Computed values

When CeNiPuO6 (P-31c) is calculated with r2SCAN+U, the net magnetization is 0.44 μB/atom.
When Li$_{3}$Cr$_{2}$(AsO$_{4}$)$_{3}$ (Ia$\bar{3}$d, cubic) is calculated with r2SCAN+U, the net magnetization is 0.00 μB/atom.
We ran DFT-r2SCAN on defect chalcopyrite mercury gallium selenide (I$\bar{4}$, tetragonal) and found that its net magnetization is 0.00 μB/atom.
We ran DFT-r2SCAN on Gd$_{2}$ThP$_{3}$ (Immm, orthorhombic) and found that its net magnetization is 0.00 μB/atom.
We ran r2SCAN+rVV10 on CaAgSeF (P4/nmm, tetragonal) and found that its net magnetization is 0.00 μB/atom.
When Ca$_{2}$TiO$_{4}$ (I4/mmm, tetragonal) is calculated with DFT-r2SCAN, the net magnetization is 0.00 μB/atom.
We ran DFT-r2SCAN on GdMgAsO (P4/nmm, tetragonal) and found that its net magnetization is 1.75 μB/atom.
We ran r2SCAN+rVV10 on RaBiO$_{2}$I (Cmcm, orthorhombic) and found that its net magnetization is 0.00 μB/atom.
We ran DFT-r2SCAN on LaAl (Cmcm, orthorhombic) and found that its net magnetization is 0.00 μB/atom.
When Os$_{2}$Nb$_{4}$N$_{3}$ (R3m, rhombohedral) is calculated with DFT (LDA), the net magnetization is 0.00 μB/atom.
When CuCoP2O7 (C2) (at 8 GPa) is calculated with DFT-HSE06 (remark: doubtful), the net magnetization is 0.36 μB/atom.
We ran DFT-r2SCAN on CsNaNbF$_{6}$ (P$\bar{3}$1c, trigonal) and found that its net magnetization is 0.11 μB/atom.